DFT results

| crystal | space group | functional | remark | result |
|---|---|---|---|---|
| Ta10PdPt | C2/m | DFT (PBEsol) | - | unit cell volume (24 atoms) 409.4 Å³ |
| W3CrB4 | Amm2 | r2SCAN meta-GGA | - | unit cell volume (16 atoms) 159.8 Å³ |
| YRh3C | Pm-3m | DFT-LDA | - | unit cell volume 68.83 Å³; number of atoms in the cell 5; volume per atom 13.77 Å³ |
| YInSe2 | R-3m | DFT (PBEsol) | - | unit cell volume (hexagonal axes) 325.3 Å³; number of formula units Z 3; volume per atom 27.11 Å³ |
| L12 LiAl3 | - | revPBE | - | unit cell volume (Z = 1) 66.48 Å³; volume per atom 16.62 Å³ |
| CoPtPdCu | F-43m | PET-OMat-S (machine-learned potential) | - | unit cell volume 218.7 Å³; number of formula units Z 4 |
| MoSSe | Pnnm | HSE06+D3 | - | unit cell volume 226.8 Å³; number of formula units Z 4; volume per atom 18.90 Å³ |
| NaMn2O4 | C2/m | DFT (PBE) | - | unit cell volume (28 atoms) 314.2 Å³ |
| HfMo2SiC4 | P3m1 | SevenNet-l3i5 (machine-learned potential) | doubtful: it relaxed to a cell whose proportions differ from the given one's by over 8% | unit cell volume 104.6 Å³; number of formula units Z 1 |
| ordered Cs0.5K0.5TlO | P-1 | r2SCAN meta-GGA | - | unit cell volume (12 atoms) 319.1 Å³; volume per atom 26.59 Å³ |
| In2Al3P4Sb | Cm | r2SCAN meta-GGA | - | unit cell volume 479.3 Å³; number of formula units Z 2 |
| ReMnAl4 | P4/mmm | r2SCAN meta-GGA | - | unit cell volume (Z = 1) 86.34 Å³; volume per atom 14.39 Å³ |
| Nb3N4 | P6_3/m | r2SCAN meta-GGA | - | unit cell volume (42 atoms) 478.4 Å³; volume per atom 11.39 Å³ |
| La2HfZrGe2 | Immm | BEEF-vdW | - | unit cell volume 305.6 Å³; number of formula units Z 2; volume per atom 25.46 Å³ |
| PbHgF6 | R-3 | DFT (PBEsol) | - | unit cell volume (hexagonal axes, 24 atoms) 399.8 Å³ |
| PdV2O6 | C2/c | r2SCANh | - | unit cell volume 499.3 Å³; number of atoms in the cell 36 |
| Mg3Ag2S4 | P-43m | DFT (PBEsol) | - | unit cell volume (Z = 1) 195.9 Å³ |
| TiZn | P4/mmm | r2SCAN meta-GGA | - | unit cell volume 30.72 Å³; number of atoms in the cell 2 |
| Ca2Cu5Al2 | P4/mmm | DFT-LDA | - | unit cell volume 143.7 Å³; number of formula units Z 1 |
| V2Ir3Pt | Cmmm | r2SCAN meta-GGA | - | unit cell volume (12 atoms) 167.9 Å³ |
| Ba2GaGeTe5 | Cmc2_1 | r2SCAN+rVV10 | - | unit cell volume 1224 Å³; number of atoms in the cell 36 |
| KIrSe2 | R-3m | MACE-MPA-0 (machine-learned potential) | - | unit cell volume (hexagonal axes) 281.2 Å³; number of atoms in the cell 12 |
| ThMgAsN | P4/nmm | r2SCAN meta-GGA | - | unit cell volume (Z = 2) 161.4 Å³ |
| AlB2 (aluminum diboride) | I4_1/amd | r2SCAN meta-GGA | - | unit cell volume 99.60 Å³; number of formula units Z 4 |
| CrPd8 | I4/mmm | PET-OMat-S (machine-learned potential) | not the ground state | unit cell volume 266.4 Å³; number of atoms in the cell 18 |
| WMoC | Pca2_1 | optB88-vdW | - | unit cell volume 151.5 Å³; number of formula units Z 4 |
| Sc4SbTeSeS | P2/m | DFT (PBEsol) | - | unit cell volume 169.7 Å³; number of atoms in the cell 8; volume per atom 21.21 Å³ |
| AgAu2In | Cmc2_1 | DFT (PBEsol) | - | unit cell volume (Z = 4) 291.2 Å³ |
| Zn4Sn3SiP8 | C2 | DFT (PBEsol) | - | unit cell volume 684.0 Å³; number of formula units Z 2; volume per atom 21.37 Å³ |
| Cs2MnF6 | P-3m1 | DFT (PBEsol) | - | unit cell volume 158.7 Å³; number of formula units Z 1; volume per atom 17.63 Å³ |
| Sr2RuO5 | Pnma | r2SCAN meta-GGA | - | unit cell volume 424.6 Å³; number of atoms in the cell 32 |
| ordered SnS0.25Se0.5Te0.25 | Cmmm | r2SCAN meta-GGA | - | unit cell volume (16 atoms) 442.3 Å³ |